Calculated properties

wurtzite HgSe (P63mc); r2SCAN+rVV10; solar absorptance of an opaque sample: 71 %; luminous transmittance of a 10 nm thick film: 53 %; width of the hyperbolic region: 0.00 eV; average interband ε₂ between 800 and 2500 nm: 3.8